Cr1 Ru3 [Imm2] | DFT-r2SCAN | electric field gradient Vzz at Cr: 0.88 ×10²¹ V/m² | asymmetry parameter of the electric field gradient at Cr: 0.53 | magnitude of e²qQ/h at the Cr site: 3.19 MHz | highest ν_NQR(Cr): 1.67 MHz
Cu1 P2 Pd7 [I4/mmm] | DFT-r2SCAN | electric field gradient Vzz at Cu: 0.41 ×10²¹ V/m² | asymmetry parameter of the electric field gradient at Cu: 0.00 | magnitude of e²qQ/h at the Cu site: 2.20 MHz | highest ν_NQR(Cu): 1.10 MHz | electric field gradient Vzz at P: -0.01 ×10²¹ V/m²
La2 N1 Ni1 Sn1 [P21/m] | DFT-r2SCAN | electric field gradient Vzz at Ni: -6.94 ×10²¹ V/m² | asymmetry parameter of the electric field gradient at Ni: 0.25 | magnitude of e²qQ/h at the Ni site: 27.2 MHz | highest ν_NQR(Ni): 13.7 MHz | electric field gradient Vzz at Sn: 14.3 ×10²¹ V/m² | asymmetry parameter of the electric field gradient at Sn: 0.56
Au2 Ca1 Sb2 Sr1 [P-3m1] | r²SCAN+rVV10 | electric field gradient Vzz at Sr: 0.57 ×10²¹ V/m² | asymmetry parameter of the electric field gradient at Sr: 0.00 | magnitude of e²qQ/h at the Sr site: 4.22 MHz | highest ν_NQR(Sr): 0.704 MHz | electric field gradient Vzz at Ca: 0.21 ×10²¹ V/m² | asymmetry parameter of the electric field gradient at Ca: 0.00